With r²SCAN, we obtain for Hf3Nb5Ru4 in I4/mmm (-2% uniaxial strain along [001]) a frequency of the lowest Γ-point optical mode (negative values denote imaginary frequencies) of 77.22 cm^-1.